DFT results

compound, space group, theory, remark, energy of mixing from ScFeCo2C and ScCuCo2C in the P4/mmm structure [meV/atom]
Sc2FeCuCo4C2, I4/mmm, HSE06, doubtful: the cell and its end members may not have kept one structure, 210.9